r2SCAN predicts that monoclinic AmNbO₄ in P2/c has an effective electron mass at 15° to the a direction of 4.0 m_0 and an electron effective mass at 15° from c* of 14 m_0. r2SCAN+U predicts that rhombohedral CuMnF₆ in R3̄ has an ab-plane effective electron mass of 4.8 m_0 and a conduction-band effective mass along c of 3.5 m_0. r2SCAN gives monoclinic Rb₂TlInO₄ in P2/m a me*[100] of 0.29 m_0, an electron effective mass me* along the b direction of 0.30 m_0 and an out-of-plane (⊥ ab) electron effective mass m* of 0.38 m_0. r2SCAN predicts that rhombohedral ZnBeS₂ in R3m has an ab-plane effective electron mass of 0.45 m_0 and a conduction-band effective mass along c of 0.35 m_0. r2SCAN gives monoclinic Ag₂PuO₄ in P2/m an electron effective mass me* along the b direction of 4.0 m_0, an effective electron mass at 5° to the a direction of 6.6 m_0 and an electron effective mass at 5° from c* of 35 m_0. r2SCAN gives orthorhombic CsK₂LiH₄ in Cmcm a me*[100] of 0.59 m_0, a conduction-band effective mass along c of 0.69 m_0 and an electron effective mass me* along the b direction of 0.70 m_0. r2SCAN predicts that trigonal Na₂LaIrH₈ in P3̄m1 has an ab-plane effective electron mass of 1.3 m_0 and a conduction-band effective mass along c of 0.57 m_0. r2SCAN+rVV10 predicts that triclinic KCuAuBr₆ in P1 has an electron mass 18° off the [101̄] direction of 2.7 m_0 and an electron mass 28° off the [111] direction of 5.0 m_0. r2SCAN+rVV10 gives orthorhombic KLiPaTe₃ in Cmcm a me*[100] of 2.6 m_0, an electron effective mass me* along the b direction of 12 m_0 and a conduction-band effective mass along c of 23 m_0. r2SCAN+rVV10 predicts that orthorhombic Ba₅TeSe₄ in Immm has an electron effective mass me* along the b direction of 0.38 m_0, a me*[100] of 0.43 m_0 and a conduction-band effective mass along c of 0.51 m_0. r2SCAN+rVV10 predicts that monoclinic Cs₆Au₂H₃Cl in C2/m has an electron effective mass me* along the b direction of 0.41 m_0, an electron effective mass me* at 7° from c of 0.58 m_0 and a mn* at 7° to the bc-plane normal of 1.4 m_0. r2SCAN+U gives orthorhombic GaVO₃ in Cmcm an electron effective mass me* along the b direction of 1.8 m_0, a conduction-band effective mass along c of 2.0 m_0 and a me*[100] of 2.3 m_0. r2SCAN predicts that orthorhombic CaLa₂O₄ in Pnma has a conduction-band effective mass along c of 0.94 m_0, a me*[100] of 1.3 m_0 and an electron effective mass me* along the b direction of 2.2 m_0. r2SCAN+rVV10 gives monoclinic NpO₂(IO₃)₂ in P2₁/c an effective electron mass at 3° to the a direction of 10 m_0 and an electron effective mass me* along the b direction of 18 m_0. r2SCAN+rVV10 gives C8H6BrIN2O3 in P-1 an effective electron mass at 19° to the a direction of 1.4 m_0 and an electron mass 2° off the [110] direction of 9.9 m_0. r2SCAN+U+rVV10 predicts that TlCoCrCl6 in C2 has a conduction-band effective mass along c of 2.4 m_0, a me*[100] of 3.6 m_0 and an electron effective mass me* along the b direction of 4.6 m_0. r2SCAN+rVV10 gives monoclinic Tl₂Cd(TeO₃)₂ in C2/m an electron effective mass me* along the b direction of 0.39 m_0, an effective electron mass at 7° to the a direction of 0.58 m_0 and an electron effective mass at 7° from c* of 1.6 m_0. r2SCAN+rVV10 predicts that MnSb4SeS6 in C2/m has an electron effective mass me* along the b direction of 0.14 m_0, an effective electron mass at 3° to the a direction of 0.20 m_0 and an electron effective mass at 3° from c* of 0.78 m_0. r2SCAN+rVV10 predicts that orthorhombic CsCa₂Br₅ in Immm has a me*[100] of 0.49 m_0, a conduction-band effective mass along c of 0.91 m_0 and an electron effective mass me* along the b direction of 1.0 m_0. r2SCAN+rVV10 predicts that K2SnS4 in C2/m has an electron effective mass me* along the b direction of 0.46 m_0, an electron effective mass me* at 14° from c of 0.92 m_0 and a mn* at 14° to the bc-plane normal of 3.4 m_0. r2SCAN predicts that tetragonal NdPaN₂Se in I4mm has an ab-plane effective electron mass of 3.1 m_0 and a conduction-band effective mass along c of 0.88 m_0. r2SCAN+U+rVV10 gives trigonal CsAgV₂Cl₈ in P3̄ an ab-plane effective electron mass of 12 m_0 and a conduction-band effective mass along c of 18 m_0. r2SCAN+rVV10 predicts that moctezumite (PbUTe₂O₈) has an electron effective mass me* along the b direction of 9.0 m_0. r2SCAN gives orthorhombic Eu₂PdH₄ in Pnma a me*[100] of 0.67 m_0, an electron effective mass me* along the b direction of 1.1 m_0 and a conduction-band effective mass along c of 2.3 m_0.